Calculated properties

Compound; Symmetry; System; Functional; Remark; Result
AlBe2CuS4; I-4, #82; temperature: 300; HSE06; -; "largest eigenvalue of the κ_l tensor at 300 K (HSE06 + BTE) 15.66 W/mK; Tr(κ_L)/3 of the isotope-pure crystal at 300 K from the phonon Boltzmann equation with HSE06 15.54 W/mK; 4-phonon scattering normalised by total scattering for heat-transporting modes at 300 K (phonon Boltzmann equation, HSE06 hybrid DFT) 8.2 %; phonon mean free path at 50% cumulative lattice thermal conductivity at 300 K (BTE, HSE06) 343.3 nm; lattice thermal conductivity along the a axis at 300 K from the Boltzmann transport equation with HSE06 15.66 W/mK; b-axis lattice thermal conductivity at 300 K (HSE06, phonon BTE) 15.66 W/mK"
ZnMnTe2; P-4m2; temperature: 300; HSE06; without scattering by spins; "largest eigenvalue of the κ_l tensor at 300 K (HSE06 + BTE) 11.43 W/mK; Tr(κ_L)/3 of the isotope-pure crystal at 300 K from the phonon Boltzmann equation with HSE06 11.40 W/mK; lattice thermal conductivity along the a axis at 300 K from the Boltzmann transport equation with HSE06 11.43 W/mK; b-axis lattice thermal conductivity at 300 K (HSE06, phonon BTE) 11.43 W/mK; lattice part of the thermal conductivity parallel to c at 300 K (Boltzmann transport theory, HSE06 hybrid DFT) 10.60 W/mK"
Al5B6O18Rh; P-3, #147; temperature: 300; HSE06; -; "largest eigenvalue of the κ_l tensor at 300 K (HSE06 + BTE) 31.01 W/mK; Tr(κ_L)/3 of the isotope-pure crystal at 300 K from the phonon Boltzmann equation with HSE06 28.27 W/mK; 4-phonon scattering normalised by total scattering for heat-transporting modes at 300 K (phonon Boltzmann equation, HSE06 hybrid DFT) 2.1 %; phonon mean free path at 50% cumulative lattice thermal conductivity at 300 K (BTE, HSE06) 54.5 nm; lattice thermal conductivity along the a axis at 300 K from the Boltzmann transport equation with HSE06 31.01 W/mK; b-axis lattice thermal conductivity at 300 K (HSE06, phonon BTE) 31.01 W/mK"